r2SCAN+rVV10 and r2SCAN gives MgHgSe2 (#156) a strongest infrared line of 276 cm-1, a strongest infrared line's intensity of 351 km/mol, a total infrared intensity of 974 km/mol and a highest polar longitudinal frequency of 308 cm-1.
DFT (r2SCAN) predicts that Ho2RhSi3 (#194) has a superconducting temperature at other mu star without 4f moments (0.10) of 0.00 K and a superconducting temperature at other mu star without 4f moments (0.16) of 0.00 K.